Simulation summary

monoclinic PuB4O8 (C2/c, no. 15) / r²SCAN shifted to the HSE06 gap / index of refraction at 31° to the b-axis for a wavelength of 589 nm: 1.97 / n(589 nm) at 35° from the a axis: 1.99 / index of refraction at 589 nm for light polarized 8° from the c-axis: 2.07
cubic PdIn (Pm-3m, no. 221) / WC / calculated energy gap: 0.0 eV [measured: band gap = 0 eV (B2, a metal, no gap)]
orthorhombic palladium monogermanide (101)/silica(001) [P4_12_12] / r²SCAN+rVV10 / minimum distance across the interface d_min: 1.82 Å / interface dipole: -3.02 eV
triclinic BaIrO4 (P-1, no. 2) / r²SCAN / electron effective mass at 36° from the normal to the ab plane: 8.5 m₀ / electron effective mass me* (35° off the b-axis): 35 m₀